Computed values

We ran r2SCAN+rVV10 on Ag(100) on a MgSb2O6(100) substrate and found that its shortest interatomic distance across the interface is 2.22 Å and its dipole potential step across the interface is -2.23 eV.